- AgCd2GaSe2S2 (Cm): r²SCAN+rVV10 volume of the conventional unit cell 394.2 Å³, number of formula units Z 2
- ErMoAl4Ge2 (R-3m): r²SCAN unit cell volume (hexagonal axes, 24 atoms) 462.7 Å³, volume per atom 19.28 Å³
- Li3NiCoMnO6 (C2): LDA unit-cell volume 188.9 Å³, number of atoms in the cell 24, volume per atom 7.870 Å³
- plumbous fluoride (P4/nmm): r²SCANh unit cell volume 93.12 Å³, number of atoms in the cell 6
- TaWGeSi3 (P4mm): HSEsol unit cell volume (Z = 1) 84.31 Å³
- magnesium dibromide (I-42d): PBEsol unit-cell volume 400.4 Å³, number of formula units Z 4
- β′-AgZn (Pm-3m): PBEsol conventional cell volume 30.35 Å³, number of atoms in the cell 2
- ordered Ta0.5Nb0.5C (C2/m): PET-MAD-S 1.6 (machine-learned potential) cell volume V (24 atoms) 269.4 Å³
- WMo (Cmmm): r²SCAN volume of the unit cell 62.85 Å³, number of formula units Z 2, volume per atom 15.71 Å³
- CaP4 (P21/c): HSE06 unit cell volume 231.1 Å³, number of formula units Z 2
- Ru2Sn3Pb (Fmm2): SevenNet-l3i5 (machine-learned potential) volume of the conventional unit cell (Z = 4) 500.7 Å³
- Sc3CoAl3Si2 (P-62m): PBE volume of the unit cell (Z = 1) 149.2 Å³
- β-cristobalite silicon(IV) oxide (I-42d): PBEsol volume of the unit cell (12 atoms) 182.2 Å³
- Ti4Ag3Au5 (Imm2): PBEsol unit cell volume (24 atoms) 400.4 Å³, volume per atom 16.68 Å³
- Pt6AgIn (P4/mmm): PBEsol unit-cell volume (8 atoms) 124.9 Å³, volume per atom 15.62 Å³
- tetragonal diruthenium trisilicide (P-4c2): PBEsol cell volume V 273.5 Å³, number of formula units Z 4